Calculated properties

Crystal  Symmetry  Functional  Result
NbO(N₂H₆)F₅·H₂O  Pnma  r2SCAN+rVV10  cell volume V (72 atoms) 608.4 Å³
S4At2O15  P1  r2SCAN+rVV10  cell volume V (Z = 1) 299.5 Å³
LuYAl₂O₆  P4/mmm  PBEsol  unit cell volume (Z = 1) 99.20 Å³
HgZn₁₅Si₈O₃₂  P1  r2SCANh  volume of the conventional unit cell 702.2 Å³; number of formula units Z 1
Ni(NH₃)₄(SCN)₂  C2/m  r2SCAN+rVV10  cell volume V 480.2 Å³; number of formula units Z 2
ZnHgSeTe  P3m1  PBE  unit cell volume 120.3 Å³; number of atoms in the cell 4; volume per atom 30.06 Å³
rock-salt KCl  Fm-3m  HSE06  unit cell volume 255.3 Å³; number of formula units Z 4
CaF₂ (calcium difluoride)  P4₂/mnm  LDA  cell volume V (Z = 2) 91.42 Å³
CrRu₃B₈  P6̄m2  PBEsol  cell volume 102.4 Å³; number of atoms in the cell 12
L12 LaPd₃  Pm3̄m  PBE  unit cell volume (Z = 1) 75.64 Å³
SnGe₂SiO₈  P1̄  PBEsol  volume of the conventional unit cell (12 atoms) 115.8 Å³
cubic molybdic oxide  -  r2SCAN+SOC  volume of the unit cell 54.42 Å³; number of formula units Z 1
Cd₄Zn₃S₆Se  R3m  PET-OMat-S+D3(BJ) (machine-learned potential)  unit cell volume (hexagonal axes) 970.0 Å³; number of atoms in the cell 42
CaNi₂As₂  I4/mmm  LDA  cell volume V 154.4 Å³; number of formula units Z 2
Dy₂Ni₂Tl  Cmmm  r²SCAN  volume of the conventional unit cell (Z = 2) 202.5 Å³
ScAlN₂  C2/m  r²SCAN  unit-cell volume (16 atoms) 184.6 Å³
GeSi7C7Sn  P3m1  PBEsol  cell volume 191.2 Å³; number of atoms in the cell 16; volume per atom 11.95 Å³
YAl₃ (yttrium trialuminide)  Fm3̄m  rev-vdW-DF2  volume of the conventional unit cell (16 atoms) 324.3 Å³
Sr₂PdAl  R3m  vdW-DF2  unit-cell volume (hexagonal axes) 426.2 Å³; number of formula units Z 3; volume per atom 35.52 Å³
Mg₄HfSnSi₂N₈  P1  PET-OMat-S (machine-learned potential)  volume of the conventional unit cell (Z = 1) 200.1 Å³
Hf3Ti5Zn2  Amm2  PET-MAD-S 1.6 (machine-learned potential)  volume of the conventional unit cell 364.1 Å³; number of atoms in the cell 20
PdAuIn₂  P3̄m1  LAK  unit cell volume (Z = 1) 93.45 Å³
tetragonal KO2  I4/mmm  SCAN  unit cell volume 97.38 Å³; number of atoms in the cell 6; volume per atom 16.23 Å³
Li2BaGeS4  I-42m  r²SCAN  unit cell volume (Z = 2) 362.4 Å³